Calculated properties

We ran r2SCAN+rVV10 with HSE06 band edges on Zn at the In position in tetragonal InMg2AgSe4 (I-42m) and found that its (0/-1) CTL above the VBM is 0.26 eV and its (0/-1) CTL below the CBM is 1.95 eV.
When an As interstitial in rhombohedral Ca8SrAs6 (R-3) is calculated with HSE06 hybrid DFT (remark: further charges may be stable), the (+1/-1) CTL above the VBM is 0.83 eV, the (+1/-1) CTL below the CBM is 1.22 eV, the (-1/-3) CTL above the VBM is 1.51 eV and the (-1/-3) CTL below the CBM is 0.54 eV.
When the Ta–La complex (Ta(Hf)–La(Hf)) in ferroelectric orthorhombic hafnia is calculated with PBE0 (remark: some electrons of La_Hf–Ta_Hf(-4) may be the host's own; La_Hf–Ta_Hf(-4) may not be converged), the (-3/-4) CTL above the VBM is 5.88 eV.
When interstitial H in monoclinic Zn7MgO8 (Cm) is calculated with HSE06 hybrid DFT, the (+1/0) CTL above the VBM is 2.77 eV and the (+1/0) CTL below the CBM is 0.04 eV.
We ran r2SCAN with HSE06 band edges on Se at the As position in orthorhombic Ca3AsN (Pnma) (remark: further charges may be stable) and found that its (+1/0) CTL above the VBM is 1.69 eV and its (+1/0) CTL below the CBM is 0.01 eV.
We ran r2SCAN+rVV10 with HSE06 band edges on La on Hg's site in Mg2HgTe3 (Cc) and found that its (+1/-1) CTL above the VBM is 1.64 eV and its (+1/-1) CTL below the CBM is 0.43 eV.
When Pm at the Zn position in tetragonal Ga2ZnSiAs4 (I-42m) is calculated with HSE06 hybrid DFT (remark: 4f levels left out), the (+1/0) CTL above the VBM is 1.68 eV and the (+1/0) CTL below the CBM is 0.00 eV.
We ran r2SCAN meta-GGA on Si at the B position in cubic boron nitride and found that its (+1/-1) CTL above the VBM is 5.10 eV.
We ran HSE06 hybrid DFT on Mg at the Cu position in orthorhombic ZnCu2GeSe2S2 (Pmn2_1) (remark: further charges may be stable) and found that its (+1/0) CTL above the VBM is 1.44 eV and its (+1/0) CTL below the CBM is 0.02 eV.
We ran r2SCAN+rVV10 with HSE06 band edges on Sn at the Sb position in wurtzite aluminum antimonide and found that its (0/-1) CTL above the VBM is 0.05 eV and its (0/-1) CTL below the CBM is 1.59 eV.
When Mg at the Al position in cubic AlGa7Sb8 (F-43m) is calculated with HSE06 hybrid DFT, the (0/-1) CTL above the VBM is 0.02 eV and the (0/-1) CTL below the CBM is 0.91 eV.
We ran r2SCAN meta-GGA on Zr at the Si position in β-silicon nitride (P6_3/m) and found that its (0/-1) CTL above the VBM is 3.85 eV.